First-principles data

According to DFT-r2SCAN, Lu2Mo3O12 (P-421m) has a B/G of 1.95, a longitudinal wave speed cL of 4.90 km/s, a transverse speed of sound of 2.71 km/s, a Debye velocity of 3.02 km/s, a Debye characteristic temperature of 355 K and a minimum lattice contribution to the thermal conductivity of 0.90 W/m-K. According to DFT-r2SCAN, Ba2CaUO6 (P21/c, #14) has an electric field gradient Vzz at Ba of -7.06 ×10²¹ V/m², a (Vxx − Vyy)/Vzz at the Ba site of 0.06, a Ba quadrupolar coupling magnitude of 40.3 MHz, a frequency of the uppermost Ba NQR line of 20.2 MHz, an electric field gradient Vzz at Ca of -0.51 ×10²¹ V/m² and a (Vxx − Vyy)/Vzz at the Ca site of 0.69. At the DFT-r2SCAN level, YHfCu2Ga2 (P-6m2, #187) shows an elastic constant C11 of 218 GPa, an elastic constant C12 of 64.9 GPa, an elastic constant C13 of 67.8 GPa, an elastic constant C33 of 143 GPa and an elastic constant C44 of 67.7 GPa. At the PBEsol+DMFT level, Zr2Nb (Cmcm, #63) shows a largest lasting magnetic moment of any d shell in the paramagnetic regime of 0.181 μB, a maximum instantaneous local moment of a d shell of 1.774 μB and a mass enhancement m*/m of 1.057. According to DFT-r2SCAN, MgNbRuGa (F-43m) has an energy above the convex hull of 102 meV per atom, a cohesive energy (E_coh) of 4.63 eV atom⁻¹ and a mass per unit volume of 7.81 g/cm³. According to rSCAN, Ta2Pt (I4/mcm, #140) (remark: doubtful: it includes the strain energy of another functional's geometry) has an enthalpy of formation of -0.46 eV atom⁻¹. According to rVV10, ZrNb2TaS8 (P3m1, #156) has a wavenumber of the lowest-lying optical phonon at the Brillouin zone centre (negative if imaginary) of 12.39 cm⁻¹. At the DFT-r2SCAN level, a substitutional Sc impurity at the Zr site (site 1 of 2) in MgZr6Sn (P-6m2, #187) (site fraction 1/18) shows an electronic DOS in a window of about ±0.4 eV centered on the Fermi energy of 0.889 states/eV per atom. According to DFT-r2SCAN, the (0 0 1) face of La3Y13O24 (C2, #5) (terminated by YO2 over Y2O, YO2 and O, from the bulk band edges) has a CBM depth below vacuum of 0.95 eV. According to r2SCAN+rVV10, Sc5PTe5 (C2/m) has a reflectance at 450 nm of 36 %, a reflectance at 550 nm of 35 %, a reflectance at 633 nm of 32 % and a reflectance at 650 nm of 32 %. At the DFT-r2SCAN level, Gd3Bi5O12 (I-43m, #217) shows a F_vib including zero-point energy at 50 K of 51 meV per atom, a F_vib including zero-point energy at 100 K of 48 meV per atom, a F_vib including zero-point energy at 200 K of 33 meV per atom, a F_vib including zero-point energy at 298 K of 10 meV per atom, a F_vib including zero-point energy at 600 K of -101 meV per atom and a F_vib including zero-point energy at 1000 K of -304 meV per atom. According to r2SCAN shifted to the HSE06 gap, Rb3K4AgF8 (C2/m, #12) has a photon energy hν at the 1 per micron onset of direct absorption of 6.92 eV, a theoretical offset of the absorption onset above the band gap of 1.65 eV, a photon energy hν at the 10 per micron onset of direct absorption of 7.48 eV, a direct optical absorption coefficient α at λ = 589 nm of 0.00 per μm and a η_max of an ideal 0.5 μm thick solar cell (direct transitions only) of 0.0 %.